## epsilon carbide (Fe₃C)
GGA-PBEsol results
refractive index at 193 nm: 1.514